Computed values

| Formula | Space group | Functional | Remark | Result |
|---|---|---|---|---|
| CaGeSi | R-3m | r2SCAN meta-GGA | - | average volume per atom 22.4 Å^3/atom |
| interface between HfRh3 and GaN(10-10) | - | r2SCAN with HSE06 band edges | this method failed its lab check | φ_Bn 1.33 eV; φ_Bp 1.82 eV |